First-principles data

With r2SCAN+rVV10 with HSE06 band edges, we obtain for a vertical YOBr/Mo0.5W0.5S2 heterostructure of monolayers (remark: this method failed a lab check: barrier for holes) a hole barrier from the lower sheet into the upper of 1.98 eV. Calculations on a vertical CH/WSi2N4 heterostructure of monolayers with r2SCAN+rVV10 with HSE06 band edges (remark: this method failed a lab check: barrier for holes) yield a hole barrier from the lower sheet into the upper of -0.333 eV. With r2SCAN+rVV10 with HSE06 band edges, we obtain for Ca(OH)2 on PdS2 (remark: this method failed a lab check: barrier for holes) a hole barrier from the lower sheet into the upper of -0.0129 eV. With r2SCAN+rVV10 with HSE06 band edges, we obtain for a vertical PtSSe/MoSTe heterostructure of monolayers (remark: this method failed a lab check: barrier for holes) a hole barrier from the lower sheet into the upper of 1.189 eV.